tetragonal InGa2I3 (No. 139) by r2SCAN+rVV10 => E_hull 127 meV/atom, cohesive energy Ec 2.50 eV atom⁻¹, ρ_calc 4.80 g/cm^3, ΔHf (incl. SOC) -0.311 eV atom⁻¹
hexagonal SrLaPt8B2 (No. 191) by r2SCAN => E_f -0.82 eV atom⁻¹
Am(IO3)3 (P21/c) by HSE06 => theoretical direct gap Eg^dir 3.46 eV
Sc3Ru4Al (Pmmm) by r2SCAN => mean Bader atomic volume of scandium 9.7 Å^3, mean Bader atomic volume of ruthenium 22.0 Å^3, mean Bader atomic volume of aluminum 7.1 Å^3